{"formula": "tungstenite (tungsten disulphide)", "sg": "P6_3/mmc", "case": "under uniaxial strain of +2% in the [1-100] direction", "xc": "r2SCAN+rVV10", "E(ε) − E(0) [meV/atom]": 5.132, "uniaxial stress (tension positive) [GPa]": 4.555}
{"formula": "tetragonal AlLaLi2O4", "sg": "I-42m", "case": "(110) plane strained biaxially by +2.4%", "xc": "DFT (LDA)", "E(ε) − E(0) [meV/atom]": 6.645, "average of the two in-plane principal stresses (tension taken as positive) [GPa]": 4.097}
{"formula": "monoclinic Ag2PtNiO4", "sg": "P2/m", "case": "under uniaxial strain of +3% in the [010] direction", "xc": "BEEF-vdW", "E(ε) − E(0) [meV/atom]": 6.470, "uniaxial stress (tension positive) [GPa]": 5.210}
{"formula": "tetragonal NiFe5", "sg": "P4/mmm", "case": "under uniaxial strain of -1.5% in the [001] direction", "xc": "PET-OMat-S (machine-learned potential)", "remark": "not the ground state", "E(ε) − E(0) [meV/atom]": 1.069, "uniaxial stress (tension positive) [GPa]": -0.639}
{"formula": "rhombohedral Ga3In2P4Sb", "sg": "R3m", "case": "(0001) plane strained biaxially by -1.6%", "xc": "r2SCAN+D3(BJ)-ATM", "E(ε) − E(0) [meV/atom]": 6.125, "average of the two in-plane principal stresses (tension taken as positive) [GPa]": -2.636}
{"formula": "monoclinic PTO", "sg": "P2_1/m", "case": "(100) plane strained biaxially by +3%", "xc": "r2SCAN-L", "E(ε) − E(0) [meV/atom]": 6.474, "average of the two in-plane principal stresses (tension taken as positive) [GPa]": 2.545}
{"formula": "orthorhombic RuRe3", "sg": "Imm2", "case": "under uniaxial strain of -2.4% in the [001] direction", "xc": "PET-OMat-S (machine-learned potential)", "E(ε) − E(0) [meV/atom]": 11.83, "uniaxial stress (tension positive) [GPa]": -10.53}
{"formula": "Zr3Co4Si4", "sg": "Immm", "case": "-0.8% biaxial strain in the (001) plane", "xc": "PET-MAD-S 1.6 (machine-learned potential)", "E(ε) − E(0) [meV/atom]": 2.083, "average of the two in-plane principal stresses (tension taken as positive) [GPa]": -2.990}
{"formula": "Bi2O3", "sg": "P31c", "case": "-2.4% biaxial strain in the (0001) plane", "xc": "DFT (r2SCAN)", "E(ε) − E(0) [meV/atom]": 8.559, "average of the two in-plane principal stresses (tension taken as positive) [GPa]": -3.494}
{"formula": "monoclinic Fe2Mg2Ge2N", "sg": "C2/m", "case": "(010) plane strained biaxially by +0.5%", "xc": "PET-MAD-S 1.6 (machine-learned potential)", "E(ε) − E(0) [meV/atom]": 0.249, "average of the two in-plane principal stresses (tension taken as positive) [GPa]": 0.594}
{"formula": "B1 yttrium mononitride", "case": "under uniaxial strain of -3% in the [001] direction", "xc": "TM", "E(ε) − E(0) [meV/atom]": 14.71, "uniaxial stress (tension positive) [GPa]": -11.13}
{"formula": "β-beryllia", "case": "(110) in-plane biaxial strain of +4.5%, no out-of-plane cell relaxation", "xc": "DFT (PBEsol)", "E(ε) − E(0) [meV/atom]": 43.96, "average of the two in-plane principal stresses (tension taken as positive) [GPa]": 20.05}